DFT results

Y₂CN₂O₂ (P3̄m1) | PBEsol | conventional cell volume (Z = 1): 95.62 Å³
Ga₅AlN₂P₄ (P3m1) | PET-MAD-S 1.6 (machine-learned potential) | conventional cell volume: 205.6 Å³ | number of formula units Z: 1 | volume per atom: 17.14 Å³
Ag₆Cu₆Sb₄SeS₁₂ (I4̄3m) | r²SCAN | conventional cell volume: 1236 Å³ | number of formula units Z: 2
FrGaO₂ (Ima2) | r²SCAN | conventional cell volume: 297.0 Å³ | number of atoms in the cell: 16